Computed values

formula, symmetry, theory, cell volume (24 atoms) [Å³]
Al3Fe6MnV2, "Immm, #71", r2SCAN, 270.2